DFT results

Lu3AlO6 [Cmc21] by HSE06 → electronic part of the relative permittivity (ε_el) 3.58, refractive index (RI) 1.89, optical anisotropy Δn 0.018, electronic zero-frequency reflectivity R(0) 0.095, electronic part of the polarisability (α_el) 13.6 Å³ per formula unit